DFT results

Crystal & Symmetry & Case & Functional & Lattice contribution to the thermal conductivity along a within one grain of size 100 nm [W/m·K] & Intragrain lattice thermal conductivity along b for a grain size of 100 nm [W/m·K] & κL along c in a single 100 nm grain [W/m·K] \\
\hline
Ti2FePtSb2 & I-42d & for T = 300 K & r²SCAN & 5.4 & 5.4 & 5.3 \\